Pd₂TaP₂ in #164 / HSE06 / frequency of the lowest Γ-point optical mode (negative values denote imaginary frequencies): 114.8 1/cm
WSrON₂ in #1 / HSE06 with spin–orbit coupling / S_undoped(900 K): -236 μV/K
InAu₄Ag₅ in #12 / r²SCAN / interband ε2 at 0.5 eV: 98 / interband ε2 at 0.75 eV: 42 / interband ε2 at 1 eV: 18 / interband ε2 at 1.25 eV: 9.7 / interband ε2 at 1.5 eV: 5.9 / interband ε2 at 2 eV: 4.9
IrLi₄O₅ in #2 / r²SCAN / net spin moment: 0.00 μB/atom
K₄H₃F in #139 / HSE06+BSE / electron–hole binding energy of the lowest direct excitonic state: 1.074 eV / optical gap (lowest bright exciton): 3.707 eV / refractive index n at 589 nm with electron-hole interaction: 1.863
In₂La₅Te₂ in #64 / r2SCAN+rVV10, for the best-conducting or the mean polarisation (remark: above a zero of ε1 at 0.31 eV that is too damped to count) / energy of the first plasmon for the polarisation of highest conductivity or averaged over polarisations: 12.41 eV
Ir₂RhZr₃ in #71 / r²SCAN / elastic tensor component C44: 92.0 GPa / elastic tensor component C55: 54.5 GPa / elastic tensor component C66: 92.4 GPa
InAl3As4 in P-43m, As on Al's site / r2SCAN with HSE06 band edges / emission FWHM at 300 K for electron capture in charge state +1: 0.24 eV
CdCu₂GeTe₄ in #121, electrons as charge carriers / r2SCAN with spin–orbit coupling (remark: The undoped crystal's own electrons and holes change the coefficient by 10 μV/K or more up to 10¹⁹ per cm³ at 300 K, up to 10¹⁹ at 600 K and up to 10²⁰ at 900 K, and the second set's often at heavier doping and lower temperature too. Those values hang on the gap, and on giving electrons and holes the same relaxation time. r2SCAN usually makes a gap too narrow. HSE06 gives these bands a gap of 0.48 eV) / thermoelectric power at 900 K and a carrier density of 1e+18 cm⁻³: -29 μV/K / thermoelectric power at 900 K and a carrier density of 1e+19 cm⁻³: -45 μV/K / thermoelectric power at 900 K and a carrier density of 1e+20 cm⁻³: -116 μV/K / thermoelectric power at 900 K and a carrier density of 1e+21 cm⁻³: -57 μV/K
ZrGeSe₃S in #36, at 300 K / r2SCAN+rVV10 / phonon frequency below which 50% of the heat is carried for a grain size of 100 nm: 62 1/cm / phonon frequency below which 90% of the heat is carried for a grain size of 100 nm: 125 1/cm
Mo₄BiCs₅O₁₆ in #15, Mo on the Bi site / r2SCAN with HSE06 band edges / zero-phonon line for hole capture in charge state 0: 2.73 eV / Franck-Condon shift dFC for capture of a hole by a center of charge 0: 0.75 eV / average phonon energy ⟨ħω⟩ for hole trapping at a defect of charge 0: 85 meV / lower bound on the electron–phonon coupling strength (Huang–Rhys S) for hole capture at defect charge 0: 8.9 / free-to-bound emission peak (radiative hole capture, initial q = 0): 1.97 eV
Y6ScInN8 in P2/m, neutral Y vacancy (site 3 of 4), 32-atom cell / r²SCAN / average outward displacement of the defect's nearest neighbors: 0.167 angstrom / maximum host-atom displacement: 0.180 angstrom
chalcopyrite copper gallium telluride, Ga-site vacancy / r2SCAN+rVV10 with HSE06 band edges (remark: further charges may be stable) / transition level ε(0/-) measured from the VBM: 0.03 eV / transition level ε(-/2-) measured from the VBM: 0.31 eV / transition level ε(-/2-) measured down from the CBM: 1.08 eV / transition level ε(2-/3-) measured from the VBM: 0.63 eV / transition level ε(2-/3-) measured down from the CBM: 0.77 eV
Rh₆MnTa in #123 / r²SCAN / fractional change in magnetic moment per fractional change in volume: 0.67 / inverse volume compressibility: 248 GPa
Sn₅La₈Sb in #82 / r²SCAN / net spin moment: 0.00 μB/atom
SnAg₃Te₃(011̄2) slab in #148 / r2SCAN+rVV10 / surface formation energy: 0.42 J m⁻²